First-principles data

Compound	Symmetry	Functional	Result
FeNi3	I4/mmm, tetragonal	r²SCAN	cell volume 86.80 Å³; number of formula units Z 2
MgHg3S2Te2	Amm2, orthorhombic	PET-OMAD-S (machine-learned potential)	cell volume V 467.1 Å³; number of formula units Z 2; volume per atom 29.20 Å³
GeBiSbTe4	R3m	MACE-MPA-0 (machine-learned potential)	volume of the unit cell (hexagonal axes) 657.6 Å³; number of formula units Z 3; volume per atom 31.31 Å³
InGaSe3	R3c, rhombohedral	GGA-PBE	conventional cell volume (hexagonal axes) 736.4 Å³; number of formula units Z 6
Pu4BiN3	Pm-3m, cubic	r²SCAN	cell volume V (Z = 1) 165.7 Å³; volume per atom 20.71 Å³
BiSbSi2O7	C2	r²SCAN	unit-cell volume (Z = 2) 297.6 Å³; volume per atom 13.53 Å³
Li3Ta8Ir8Al3Sn5	Pmm2	r²SCAN	cell volume V 469.8 Å³; number of formula units Z 1
KNb3O8 (potassium triniobate)	Cmcm, orthorhombic	revPBE+D3	cell volume 733.0 Å³; number of atoms in the cell 48
ZrMoMgC	P6_3mc, hexagonal	PET-OMat-S (machine-learned potential)	conventional cell volume (Z = 2) 131.5 Å³; volume per atom 16.44 Å³
Pd6Bi3SbSe4	Cm, monoclinic	RPBE	cell volume V 648.0 Å³; number of atoms in the cell 28
α-nickel(II) sulfide	-	DFT-LDA	unit cell volume (4 atoms) 49.85 Å³; volume per atom 12.46 Å³
Zn6S5Se	R3	GGA-PBEsol	unit cell volume (hexagonal axes) 710.9 Å³; number of formula units Z 3; volume per atom 19.75 Å³
HgS2O7	P2_1/c, monoclinic	r²SCAN	volume of the conventional unit cell (40 atoms) 563.6 Å³
CeZrMoO6	P4_2nm, tetragonal	r2SCAN+U	unit cell volume 240.1 Å³; number of formula units Z 2; volume per atom 13.34 Å³
BaHf6Ta2Sb4S24	P-1	r²SCAN	cell volume V (Z = 2) 1899 Å³
W4Se7Te	Cm, monoclinic	PBE+D3(BJ)	unit cell volume (24 atoms) 490.6 Å³
InSbSTe2	Imm2, orthorhombic	GGA-PBEsol	volume of the conventional unit cell 549.6 Å³; number of atoms in the cell 20; volume per atom 27.48 Å³
CsAcHgTe3	Cmcm	r2SCAN+rVV10	volume of the unit cell 978.7 Å³; number of atoms in the cell 24
CuSe (copper(II) selenide)	Fm-3m, cubic	PBE+D3(BJ)	unit cell volume (Z = 4) 130.4 Å³
Na2MgSc2S5	R3m	r2SCAN+rVV10	unit cell volume (hexagonal axes) 588.9 Å³; number of formula units Z 3
AlSc2GaN4	C2/m, monoclinic	GGA-PBEsol	cell volume (16 atoms) 160.5 Å³
Fe2CoGa	F-43m	BLYP	unit-cell volume 197.3 Å³; number of formula units Z 4; volume per atom 12.33 Å³
ZrNb3O8	Cm, monoclinic	GGA-PBE	volume of the conventional unit cell (24 atoms) 340.1 Å³; volume per atom 14.17 Å³
Rb2TiBr6	Fm-3m	r2SCAN+rVV10	conventional cell volume 1123 Å³; number of atoms in the cell 36
Sc3Hf2TaIr6	Cmmm	r2SCAN+SOC	unit-cell volume 404.0 Å³; number of formula units Z 2; volume per atom 16.83 Å³
oldhamite (calcium sulfide)	-	GGA-PBE	volume of the conventional unit cell (8 atoms) 186.2 Å³
HfZrTi2As2	Cmcm, orthorhombic	HSE	unit cell volume 415.9 Å³; number of formula units Z 4
HoIr	Pm-3m	OFR2	conventional cell volume 38.22 Å³; number of formula units Z 1; volume per atom 19.11 Å³
face-centered cubic Rn	-	rVV10	unit-cell volume (4 atoms) 238.7 Å³
CsLuTe2	R-3m, rhombohedral	r2SCAN+D3(BJ)	cell volume (hexagonal axes, 12 atoms) 450.7 Å³
SrPt2Ge2	P4/nmm, tetragonal	r²SCAN	unit cell volume (Z = 2) 197.0 Å³; volume per atom 19.70 Å³
YWC2	Pnma, orthorhombic	GGA-PBE	volume of the unit cell 209.1 Å³; number of atoms in the cell 16